Computed values

When YCo<sub>2</sub>In<sub>5</sub> (Immm) is calculated with r²SCAN, the net magnetization is 0.00 μB per atom.
We ran GGA-PBEsol on Pd<sub>4</sub>NiCoSn<sub>2</sub> (Pmmm) and found that its net magnetization is 0.15 μB per atom.